- Ruddlesden–Popper Li2La2Ti3O10: r²SCAN formation energy relative to the convex hull 15 meV/atom, energy of cohesion 6.50 eV per atom, ρ_calc 5.06 g/cm³
- RbK2CdCl5 (Immm): r2SCAN+rVV10 formation energy relative to the convex hull 38 meV/atom, energy of cohesion 3.18 eV per atom, ρ_calc 2.77 g/cm³
- Rb3NaCe3Se8 (R-3m): r2SCAN+rVV10 formation energy relative to the convex hull 73 meV/atom, energy of cohesion 4.24 eV per atom, ρ_calc 4.49 g/cm³
- C14H15N5S (P-1): r2SCAN+rVV10 formation energy relative to the convex hull 232 meV/atom, energy of cohesion 4.84 eV per atom, ρ_calc 1.46 g/cm³
- Ta3Br7 (Cmce): r2SCAN+rVV10 formation energy relative to the convex hull 0.0 meV/atom, energy of cohesion 4.56 eV per atom, ρ_calc 6.76 g/cm³, spin-orbit-corrected formation energy per atom -1.016 eV per atom
- Na2CdTiF8 (Cmmm): r²SCAN formation energy relative to the convex hull 62 meV/atom, energy of cohesion 4.41 eV per atom, ρ_calc 3.54 g/cm³
- BaGdAgSe2S (Cmcm): r2SCAN+rVV10 formation energy relative to the convex hull 0.0 meV/atom, energy of cohesion 4.88 eV per atom, ρ_calc 6.34 g/cm³
- Rb2CuCr4O14·2H2O (P-1): r2SCAN+U formation energy relative to the convex hull 6 meV/atom, ρ_calc 3.06 g/cm³